Tl<sub>2</sub>Ti<sub>2</sub>O<sub>7</sub> (C2/m)
functional: r2SCAN+D3(BJ)-ATM
V/N: 14.5 Å³ per atom